Compound  Symmetry  Theory  Result
ErHO  F4̄3m  r²SCAN  nearest neighbours (Er–H) 2.25 Å; nearest neighbours (Er–O) 2.25 Å
K2Tl2MnO6  C2/m  r²SCAN  nearest neighbours (Mn–O) 1.93 Å; nearest neighbours (Tl–O) 2.28 Å; nearest neighbours (K–O) 2.68 Å